First-principles data

compound; space group; method; remark; result
Zr3Ni4Si4; Immm; r2SCAN; -; net magnetisation 0.00 μB per formula unit
SrRh3B2; P6/mmm; PBEsol; -; magnetic moment 0.00 μB per formula unit
ZnP2O6N2H6; P-3, trigonal; r2SCAN+D4; -; net moment m per formula unit 0.00 μ_B
Ag2YF6; Immm, orthorhombic; r2SCAN; -; net moment 1.00 μB/formula unit
Ti5Si2Te2; Cmce, orthorhombic; r2SCAN; -; total magnetic moment 0.00 μB per formula unit
Sc3Bi2Se; Fddd; r2SCAN; -; net moment m per formula unit 0.00 μ_B
Ti2Ba3S6; I4/mmm, tetragonal; PBEsol+SOC; -; total spin moment 0.32 μB/formula unit
Ru2Pt2PdMn2Ni; C2/m; r2SCAN; "doubtful; another spin order may be lower"; net magnetic moment 6.64 μB per formula unit
TiSrN2; P4/nmm, tetragonal; HSE06+D3; -; net magnetisation 0.00 μB per formula unit
VCo6Si4; P-6m2, hexagonal; r2SCAN; "doubtful; another spin order may be lower"; net magnetic moment 3.11 μB per formula unit
OsPt6Ni; P4/mmm; PBEsol; another spin order may be lower; magnetic moment per formula unit 0.60 μB
V2Se3; C2/c; r2SCAN; -; magnetic moment 4.0 μB/formula unit